According to MACE-MPA-0 (machine-learned potential), monoclinic AgCsLi$_2$S$_4$Sn$_2$ (space group Cm) has a volume of the conventional unit cell (20 atoms) of 651.6 Å³.